Computed values

## HgGeTe (C2/m)
GGA-PBEsol results
conventional cell volume (Z = 4): 345.4 Å³

## InGaAl2P3As (Cm)
GGA-PBEsol results
conventional cell volume (16 atoms): 352.9 Å³
volume per atom: 22.05 Å³

## α-zirconium monosilicide (Pnma)
GGA-PBEsol results
conventional cell volume (Z = 4): 138.5 Å³

## In2Te (P-3m1)
DFT-LDA results
conventional cell volume (Z = 1): 84.06 Å³

## CsPbBr3 (R-3c)
HSE06 hybrid DFT results
conventional cell volume (hexagonal axes): 1246 Å³
number of formula units Z: 6
volume per atom: 41.53 Å³

## AcRhTeO6 (P312)
r2SCAN meta-GGA results
conventional cell volume (9 atoms): 129.2 Å³
volume per atom: 14.36 Å³

## Na2FBr (P4/mmm)
GGA-PBEsol results
conventional cell volume: 82.34 Å³
number of formula units Z: 1

## SrCoO2 (P4/mmm)
BLYP results
conventional cell volume (4 atoms): 55.57 Å³